Computed values

| formula | space group | system | theory | remark | result |
|---|---|---|---|---|---|
| tetragonal AgHg2InTe4 | I-42m | - | HSE06 with spin–orbit coupling | - | intrinsic Saa(300 K) -338 uV/K; intrinsic Saa(600 K) -170 uV/K; intrinsic Saa(900 K) -120 uV/K; thermoelectric power of the undoped crystal parallel to the c axis at 300 K -336 uV/K; thermoelectric power of the undoped crystal parallel to the c axis at 600 K -169 uV/K; thermoelectric power of the undoped crystal parallel to the c axis at 900 K -118 uV/K |
| tetragonal Ga2MgMnRu4 | P4/mmm | - | r2SCAN | - | stiffness matrix element C11 359 GPa; stiffness matrix element C12 81.0 GPa; stiffness matrix element C13 150 GPa; stiffness matrix element C33 279 GPa; stiffness matrix element C44 138 GPa; stiffness matrix element C66 68.4 GPa |
| CeRh2B2C | I4/mmm | - | r2SCAN | - | enthalpy of formation -0.7 eV per atom |
| tetragonal As2Pd2Sr | I4/mmm | (001) surface plane, terminated by half a layer of Sr, with As beneath | r2SCAN | - | workfunction 2.3 eV |
| rhombohedral AsLa3O3 | R-3 | - | r2SCAN | - | electron density-of-states effective mass 0.58 mₑ; CB effective density of states at 300 K 1.1e+19 per cm³; energy difference between the first and second conduction bands 0.63 eV; hole eff. mass 2.6 mₑ; valence band DOS mass 7.1 mₑ; effective density of states at the valence band edge at 300 K 4.8e+20 per cm³ |
| tetragonal Ga2Ni9Te | P4/mmm | - | r2SCAN | - | real part ε1 of the complex permittivity for 633 nm light -13; Im(ε) at 633 nm 27 |
| tetragonal CuNb2Sb3 | P-4m2 | uniaxial [001] strain of +1.5% | PET-MAD-S 1.6 (machine-learned potential) | without LO-TO splitting | ω_max(Γ) 206 1/cm |
| Zr2As | I4/mmm | at 4 GPa | r2SCAN | without LO-TO splitting | ω_max(Γ) 284 1/cm |
| zinc tin phosphide (110) (I-42d)/zinc sulfide (110) (F-43m) | - | - | HSE06 | not checked against measurements | VBO (ZnSnP2 − ZnS) 1.24 eV; CBO (ZnSnP2 − ZnS) -0.44 eV |
| rhombohedral AlCsS2 | R-3m | - | PBEsol | - | enthalpy of formation -1.1 eV per atom |
| Sr4SnPbS6 | C2 | - | LAK | doubtful | me* 0.51 mₑ |
| PbSe | Cmcm | - | r2SCAN with spin–orbit coupling | The undoped crystal's own electrons and holes change the coefficient by 10 μV/K or more up to 10¹⁹ per cm³ at 900 K, and the second set's often at heavier doping and lower temperature too. Those values hang on the gap, and on giving electrons and holes the same relaxation time. r2SCAN usually makes a gap too narrow. HSE06 gives these bands a gap of 0.88 eV | undoped conductivity σ along lattice vector a divided by scattering time τ at 600 K 0.013 ×10¹⁸ per Ω m s; undoped conductivity σ along lattice vector a divided by scattering time τ at 900 K 0.24 ×10¹⁸ per Ω m s; intrinsic b-axis conductivity per unit relaxation time (σb/τ) at T = 600 K 0.0065 ×10¹⁸ per Ω m s; intrinsic b-axis conductivity per unit relaxation time (σb/τ) at T = 900 K 0.18 ×10¹⁸ per Ω m s; intrinsic electrical conductivity in the c direction divided by the relaxation time at 600 K 0.015 ×10¹⁸ per Ω m s; intrinsic electrical conductivity in the c direction divided by the relaxation time at 900 K 0.28 ×10¹⁸ per Ω m s |
| tetragonal AlCo4Fe4MnSi3Ti3 | P4/mmm | - | r2SCAN | - | density ρ 7.00 g/cm^3; energy relative to competing phases 3 meV per atom; cohesive energy per atom 5.06 eV per atom; density of states at the Fermi level 0.21 per eV per atom |
| orthorhombic HfRh2 | Cmmm | - | r2SCAN | - | shear modulus 92 GPa; Young's modulus E 241 GPa |
| trigonal ordered Al0.5Ga0.5N | P3m1 | - | SCAN | - | me* 0.24 mₑ |
| tetragonal GeSb2Zn | P-4m2 | - | r2SCAN | - | net spin moment 0.0 μB per atom |